Computed values

Within rMS-RPBEl, PtF3 [R-3c, #167] (remark: doubtful: it relaxed to a cell whose proportions differ from the given one's by over 8%) is found to have a cell volume V (hexagonal axes, Z = 6) of 369.3 Å³. Cd15SnGe16N32 [P1, #1] was studied in r2SCANh, where its cell volume V (Z = 1) equals 838.4 Å³ and its volume per atom equals 13.10 Å³. CoNi2Ge6 [I4/mmm, #139] was studied in PBEsol, where its cell volume V (Z = 2) equals 278.8 Å³. Within r2SCAN, La2Ni4GeSi3 [P-4m2, #115] is found to have a cell volume V of 163.3 Å³, a number of formula units Z of 1 and a volume per atom of 16.33 Å³. Ag2Ga2GeO6 [C2/m, #12] was studied in r2SCAN, where its cell volume V (22 atoms) equals 278.1 Å³ and its volume per atom equals 12.64 Å³. CeNiGa [P-62m] was studied in r2SCAN, where its cell volume V (Z = 3) equals 161.5 Å³. Within PBE, SiGe [P1, #1] is found to have a cell volume V of 158.9 Å³ and a number of formula units Z of 4. Au5Zn3 [P4/mmm, #123] was studied in r2SCAN+D4, where its cell volume V (Z = 1) equals 127.4 Å³. SiS2 [P6322] was studied in rVV10, where its cell volume V equals 342.2 Å³ and its number of atoms in the cell equals 12. MgGa2Se4 [I-4, #82] was studied in HSE06+D3, where its cell volume V equals 339.2 Å³ and its number of atoms in the cell equals 14. B1 ScP was studied in PET-OMAD-S (machine-learned potential), where its cell volume V (8 atoms) equals 144.4 Å³ and its volume per atom equals 18.05 Å³. BaCN2 [R-3c, #167] was studied in r2SCAN, where its cell volume V (hexagonal axes) equals 1444 Å³, its number of atoms in the cell equals 72 and its volume per atom equals 20.05 Å³. Hf2N2Se [P-3m1, #164] was studied in r2SCAN, where its cell volume V (5 atoms) equals 74.30 Å³. Within r2SCAN, Mo2CoSn [P3] is found to have a cell volume V (80 atoms) of 1521 Å³. Within PBE+D3(BJ), wurtzite BeO [P6_3mc, #186] is found to have a cell volume V (Z = 2) of 27.44 Å³. Within PET-MAD-S 1.6 (machine-learned potential), InVO4 [I4_1/a, #88] is found to have a cell volume V (Z = 4) of 263.5 Å³. Within r2SCAN+rVV10, RbTlS5 [Cm, #8] is found to have a cell volume V (14 atoms) of 379.3 Å³. Zr6CO2 [P-31m] was studied in SevenNet-0 (machine-learned potential), where its cell volume V equals 149.3 Å³, its number of atoms in the cell equals 9 and its volume per atom equals 16.59 Å³. Within r2SCAN, Ra3BaCo4O12 [Pmm2] is found to have a cell volume V (Z = 1) of 272.2 Å³. Within PBE, Ca2Cu3O5 [Immm] is found to have a cell volume V (20 atoms) of 233.4 Å³. Within PBEsol, zinc-blende ScN [F-43m, #216] is found to have a cell volume V of 113.9 Å³, a number of formula units Z of 4 and a volume per atom of 14.24 Å³. Within PBEsol, Y2S2Te [I4/mmm, #139] is found to have a cell volume V of 260.1 Å³ and a number of formula units Z of 2. Within r2SCAN, Sc5Zr5Ga6 [Amm2, #38] is found to have a cell volume V (Z = 2) of 654.4 Å³. KFeO2 [Immm, #71] was studied in r2SCAN+U, where its cell volume V (16 atoms) equals 265.6 Å³.